Computed values

Within r²SCAN with HSE06 band edges, N on Sn's site in spinel Sn3N4 (Fd-3m) (site 8a at 0.12 0.12 0.12) (remark: further charges may be stable) is found to have a transition level below conduction band (+1/0) of 0.01 eV.

Within r²SCAN with HSE06 band edges, interstitial oxygen in Ca2Ti3O8 (C2/m, #12) (remark: further charges may be stable) is found to have a transition level below conduction band (+3/+2) of 3.69 eV, a transition level above valence band (+2/0) of 1.23 eV, a transition level below conduction band (+2/0) of 3.19 eV, a transition level above valence band (0/-2) of 2.38 eV and a transition level below conduction band (0/-2) of 2.04 eV.

Nitrogen incorporated on the oxygen sublattice in monoclinic aluminum niobate (atomic position 4i: 0.27, 0, 0.17) was studied in r²SCAN with HSE06 band edges, where its transition level below conduction band (+3/+2) equals 4.28 eV, its transition level above valence band (+2/+1) equals 1.30 eV, its transition level below conduction band (+2/+1) equals 3.37 eV, its transition level above valence band (+1/-1) equals 1.76 eV and its transition level below conduction band (+1/-1) equals 2.91 eV.

C on O's site in α-Al2O3 (R-3c) was studied in r²SCAN with HSE06 band edges (remark: further charges may be stable), where its transition level below conduction band (+1/0) equals 5.02 eV and its transition level above valence band (0/-1) equals 3.59 eV.